DFT results

At the DFT-HSE06 level, ZnB2O4 (R-3) shows a unit cell volume (hexagonal axes) of 1060 Å³, a number of atoms in the cell of 126 and a volume per atom of 8.410 Å³.